First-principles data

r²SCAN predicts that Ge2Nb2O7 [P21] has a cell volume V (44 atoms) of 602.8 Å³.
PBEsol+D3(BJ) gives Cd5BeS4Te2 [P3m1] a cell volume V of 297.7 Å³ and a number of formula units Z of 1.
r²SCAN gives Au5Pd4Sc [P-1] a volume of the unit cell of 165.3 Å³ and a number of formula units Z of 1.
GGA-PBEsol predicts that Zr3RhSi3Ge2 [P-62m] has a conventional cell volume of 147.0 Å³ and a number of formula units Z of 1.
r²SCAN predicts that Ga2PdCo2IrMn2 [Fmm2] has a unit cell volume of 847.7 Å³ and a number of atoms in the cell of 64.
SevenNet-0 (machine-learned potential) gives Rh2SrGe2 [I4/mmm] a cell volume V (Z = 2) of 196.3 Å³ and a volume per atom of 19.63 Å³.
GGA-PBE predicts that zinc sulfide (ZnS) [P3m1] has a cell volume of 646.1 Å³, a number of formula units Z of 16 and a volume per atom of 20.19 Å³.
PET-OMat-S+D3(BJ) (machine-learned potential) gives Hg6Te5Se [Pm] a unit cell volume of 410.8 Å³, a number of atoms in the cell of 12 and a volume per atom of 34.24 Å³.